Computed values

r²SCAN predicts that tetragonal Sr2Ag3GaAl4 [P-4m2, #115] has a first-neighbor distance r(Ag–Al) of 2.63 angstrom, a first-neighbor distance r(Ga–Al) of 2.65 angstrom and a first-neighbor distance r(Sr–Al) of 3.39 angstrom.
r2SCAN+rVV10 gives K2CuP3S9 [P21/c] a 11 component of the elastic stiffness tensor in Voigt notation of 54.7 GPa, a 12 component of the elastic stiffness tensor in Voigt notation of 8.9 GPa, a 13 component of the elastic stiffness tensor in Voigt notation of 12.4 GPa, a 22 component of the elastic stiffness tensor in Voigt notation of 25.5 GPa, a 23 component of the elastic stiffness tensor in Voigt notation of 10.6 GPa and a 33 component of the elastic stiffness tensor in Voigt notation of 31.6 GPa.
r2SCAN+rVV10 gives triclinic Pt2Te2ClF3 [P1, #1] a frequency of the lowest Γ-point optical mode (negative values denote imaginary frequencies) of 62.66 1/cm.
r2SCAN, with independent particles predicts that orthorhombic Sc3Fe4Ge4 [Immm, #71] has a k_film(365 nm) of 2.29 and a 365 nm refractive index (RI) of the film of 2.66.
SCAN predicts that rhombohedral SrSnZr2O6 [R3, #146] has a calculated Eg (direct) of 3.460 eV.
r2SCAN+rVV10 predicts that InP(111)B/RuAl2(001) has an interface separation energy of 2.13 J m⁻², a minimum distance across the interface d_min of 2.47 angstrom and an interfacial dipole shift of 1.26 eV.
r2SCAN+rVV10 gives rhombohedral K3Ho3ZrSe8 [R-3m, #166] an electron effective mass of 0.81 m0.
r2SCAN+U gives tetragonal Sr3FeTiO7 [I4mm, #107] a first-neighbor distance r(Fe–O) of 1.92 angstrom, a first-neighbor distance r(Ti–O) of 1.95 angstrom and a first-neighbor distance r(Sr–O) of 2.47 angstrom.